Simulation summary

1. LiPt7 (space group Fm-3m): DFT (r2SCAN) elastic shear modulus 85 GPa, E-modulus 228 GPa